Calculated properties

LaAgTeS [R-3m], negative charge carriers (e⁻) by r²SCAN + SOC → maximum power factor divided by relaxation time at 300 K 12 ×10¹⁰ W/(m K² s), maximum power factor divided by relaxation time at 600 K 24 ×10¹⁰ W/(m K² s), maximum power factor divided by relaxation time at 900 K 31 ×10¹⁰ W/(m K² s)
Tl3USb3S8 [R-3m] by r²SCAN+rVV10 → effective mass of electrons 0.23 m0